Computed values

We ran DFT (r2SCAN) on Pt$_3$V$_2$S$_8$ in Pbam and found that its unit cell volume (26 atoms) is 500.5 Å³.
We ran DFT (PBE) on ordered Ta$_{0.25}$Nb$_{0.75}$N in C2/m and found that its unit cell volume (16 atoms) is 173.0 Å³.
We ran DFT (r2SCAN) on ScMn$_6$Sn$_6$ in P6/mmm and found that its unit cell volume is 243.5 Å³ and its number of atoms in the cell is 13.
We ran DFT (r2SCAN) on TaPt$_2$Ni in I4/mmm and found that its unit cell volume is 116.1 Å³, its number of formula units Z is 2 and its volume per atom is 14.52 Å³.
When Ta$_2$WC$_3$ in I4/mmm is calculated with r2SCAN+rVV10, the unit cell volume is 129.7 Å³ and the number of atoms in the cell is 12.
We ran DFT (PBEsol) on Ti$_4$Co$_5$Ir$_3$ in Pm and found that its unit cell volume is 152.0 Å³ and its number of formula units Z is 1.
We ran r2SCAN+SOC on MgHg$_2$ZnSe$_4$ in R3m and found that its unit cell volume (hexagonal axes) is 642.7 Å³ and its number of formula units Z is 3.
When rock-salt LaP in Fm-3m is calculated with DFT (PBE), the unit cell volume (8 atoms) is 221.3 Å³ and the volume per atom is 27.67 Å³.